DFT results

Within DFT (PBEsol), Hf6CO2 in P-31m (remark: without LO-TO splitting) is found to have a highest Γ-point phonon frequency of 597 cm^-1.
tetragonal Mg₂AlSn in I4/mmm was studied in DFT (PBEsol) (remark: without LO-TO splitting), where its highest Γ-point phonon frequency equals 240 cm^-1.
Within DFT (r2SCAN), orthorhombic PdSnBi₂ in Cmmm (fixed PdSnSb₂ cell) (remark: without LO-TO splitting) is found to have a highest Γ-point phonon frequency of 186 cm^-1.
tetragonal SrHfO₃ ((001) plane strained biaxially by +3%, remaining dimensions unchanged) was studied in DFT (r2SCAN) (remark: without LO-TO splitting), where its highest Γ-point phonon frequency equals 790 cm^-1.
cubic Pt₃Bi₂Se₂ in I2₁3 was studied in DFT (r2SCAN) (remark: has imaginary modes; without LO-TO splitting), where its highest Γ-point phonon frequency equals 223 cm^-1.
monoclinic ScO₂ in C2/m was studied in DFT (r2SCAN) (remark: without LO-TO splitting), where its highest Γ-point phonon frequency equals 963 cm^-1.
rhombohedral AgCu in R-3m was studied in optPBE-vdW (remark: without LO-TO splitting), where its highest Γ-point phonon frequency equals 194 cm^-1.
Cu3C in P6322 was studied in DFT (PBEsol) (remark: without LO-TO splitting), where its highest Γ-point phonon frequency equals 636 cm^-1.
trigonal In₃P₂ in P-3m1 was studied in SOGGA11 (remark: without LO-TO splitting), where its highest Γ-point phonon frequency equals 220 cm^-1.
hexagonal TiSe₂ in P6₃mc ((0001) plane strained biaxially by -0.8%) was studied in HSE06+D3(BJ) (remark: without LO-TO splitting), where its highest Γ-point phonon frequency equals 358 cm^-1.
tetragonal KAgSe in P4/nmm (+3.6% [001]/[110] shear strain) was studied in DFT (PBEsol) (remark: without LO-TO splitting), where its highest Γ-point phonon frequency equals 150 cm^-1.
tetragonal Zn₃CoN in P4/mmm was studied in DFT (PBEsol) (remark: without LO-TO splitting), where its highest Γ-point phonon frequency equals 755 cm^-1.
BeAg2TiSe4 in I-4 (at 2 GPa) was studied in DFT (r2SCAN) (remark: without LO-TO splitting), where its highest Γ-point phonon frequency equals 462 cm^-1.
Within DFT (PBEsol), SrIn2O4 in Pnma (-2% biaxial strain in the (010) plane) (remark: without LO-TO splitting) is found to have a highest Γ-point phonon frequency of 607 cm^-1.
monoclinic ZrWSe₂Te₂ in P2/m was studied in rev-vdW-DF2 (remark: without LO-TO splitting), where its highest Γ-point phonon frequency equals 252 cm^-1.
Within DFT (r2SCAN), ScPtP in Pnma (remark: without LO-TO splitting) is found to have a highest Γ-point phonon frequency of 383 cm^-1.
Within rVV10, SnB2O3H2 in P31m (on the lattice of SnB2O3F2) (remark: without LO-TO splitting) is found to have a highest Γ-point phonon frequency of 2254 cm^-1.
Within DFT (r2SCAN), rhombohedral MgZn₂In₂O₆ in R3m ((11-20) plane strained biaxially by +2%) (remark: without LO-TO splitting) is found to have a highest Γ-point phonon frequency of 723 cm^-1.
Within DFT (r2SCAN), orthorhombic TiTaCo₂Si₂ in Amm2 ((010) plane strained biaxially by -2.4%) (remark: without LO-TO splitting) is found to have a highest Γ-point phonon frequency of 440 cm^-1.
Within DFT (r2SCAN), monoclinic CrTiVSe₄ in Cm (remark: without LO-TO splitting) is found to have a highest Γ-point phonon frequency of 302 cm^-1.
Within PET-OMat-S (machine-learned potential), orthorhombic FeCo₂B₄ in Immm (remark: without LO-TO splitting) is found to have a highest Γ-point phonon frequency of 907 cm^-1.
W2MoS6 in P3m1 was studied in r2SCAN+rVV10 (remark: without LO-TO splitting), where its highest Γ-point phonon frequency equals 473 cm^-1.
Within hybrid DFT (HSE06), hexagonal WFe₅ in P-62m (remark: without LO-TO splitting) is found to have a highest Γ-point phonon frequency of 313 cm^-1.
orthorhombic NiAg in Pmma was studied in EAM (force field) (remark: without LO-TO splitting), where its highest Γ-point phonon frequency equals 218 cm^-1.